Computed values

## trigonal I$_6$Li$_2$Pd [P$\bar{3}$1m]
r2SCAN+SOC results
valence spin splitting: 0.00 meV
valence spin splitting coefficient α: 0.00 eV Å
conduction spin splitting: 0.00 meV
conduction spin splitting coefficient α: 0.00 eV Å

## elpasolite cesium lithium lanthanum chloride
r2SCAN+SOC results
valence spin splitting: 0.00 meV
valence spin splitting coefficient α: 0.00 eV Å
conduction spin splitting: 0.00 meV
conduction spin splitting coefficient α: 0.00 eV Å

## NaBa2YTe4 [P2/m]
r2SCAN+SOC results
valence spin splitting: 0.00 meV
valence spin splitting coefficient α: 0.00 eV Å
conduction spin splitting: 0.00 meV
conduction spin splitting coefficient α: 0.00 eV Å

## cubic AgBaBiCa [F$\bar{4}$3m]
r2SCAN+SOC results
valence spin splitting: 120 meV
valence spin splitting coefficient α: 1.8 eV Å
conduction spin splitting: 0.00 meV

## triclinic C$_{14}$H$_{30}$N$_4$O$_{10}$ [P$\bar{1}$]
r2SCAN+SOC results
valence spin splitting: 0.00 meV
valence spin splitting coefficient α: 0.00 eV Å
conduction spin splitting: 0.00 meV
conduction spin splitting coefficient α: 0.00 eV Å

## rhombohedral AsISr$_2$ [R$\bar{3}$m]
r2SCAN+SOC results
valence spin splitting: 0.00 meV
valence spin splitting coefficient α: 0.00 eV Å
conduction spin splitting: 0.00 meV
conduction spin splitting coefficient α: 0.00 eV Å

## tetragonal CdF$_8$Sr$_3$ [I4/mmm]
r2SCAN+SOC results
valence spin splitting: 0.00 meV
valence spin splitting coefficient α: 0.00 eV Å
conduction spin splitting: 0.00 meV
conduction spin splitting coefficient α: 0.00 eV Å

## triclinic C$_{16}$H$_{11}$ClOSe [P$\bar{1}$]
r2SCAN+SOC results
valence spin splitting: 0.00 meV
valence spin splitting coefficient α: 0.00 eV Å
conduction spin splitting: 0.00 meV
conduction spin splitting coefficient α: 0.00 eV Å

## orthorhombic LiN$_2$V [Pna2$_1$]
r2SCAN+SOC results
valence spin splitting: 0.00 meV
conduction spin splitting: 3 meV

## monoclinic C$_9$H$_6$BrClO [P2$_1$/c]
r2SCAN+SOC results
valence spin splitting: 0.00 meV
valence spin splitting coefficient α: 0.00 eV Å
conduction spin splitting: 0.00 meV
conduction spin splitting coefficient α: 0.00 eV Å

## orthorhombic LaNaO$_4$Si [Pnma]
r2SCAN+SOC results
valence spin splitting: 0.00 meV
valence spin splitting coefficient α: 0.00 eV Å
conduction spin splitting: 0.00 meV
conduction spin splitting coefficient α: 0.00 eV Å

## AgH2As3O9 [P-1]
r2SCAN+SOC results
valence spin splitting: 0.00 meV
valence spin splitting coefficient α: 0.00 eV Å
conduction spin splitting: 0.00 meV
conduction spin splitting coefficient α: 0.00 eV Å

## triclinic C$_6$H$_{13}$N$_3$O$_{11}$P$_2$Zn$_2$ [P$\bar{1}$]
r2SCAN+SOC results
valence spin splitting: 0.00 meV
valence spin splitting coefficient α: 0.00 eV Å
conduction spin splitting: 0.00 meV
conduction spin splitting coefficient α: 0.00 eV Å

## K2PbCl4 [Pbam]
r2SCAN+SOC results
valence spin splitting: 0.00 meV
valence spin splitting coefficient α: 0.00 eV Å
conduction spin splitting: 0.00 meV
conduction spin splitting coefficient α: 0.00 eV Å

## monoclinic O$_{13}$Sb$_2$Se$_4$ [Pc]
r2SCAN+SOC results
valence spin splitting: 0.00 meV
conduction spin splitting: 0.00 meV

## cubic CoH$_6$MgNa [F$\bar{4}$3m]
r2SCAN+SOC results
valence spin splitting: 0.00 meV
conduction spin splitting: 0.00 meV